DFT results

Cu2ZrSe2S in C2/m by r2SCAN+SOC (remark: The undoped crystal's own electrons and holes change the coefficient by 10 μV/K or more up to 10¹⁸ per cm³ at 600 K and up to 10¹⁹ at 900 K, and the second set's often at heavier doping and lower temperature too. Those values hang on the gap, and on giving electrons and holes the same relaxation time. r2SCAN usually makes a gap too narrow) => undoped carriers of each sign (300 K) 1.5e+14 per cm³, undoped carriers of each sign (600 K) 2.4e+17 per cm³, undoped carriers of each sign (900 K) 4e+18 per cm³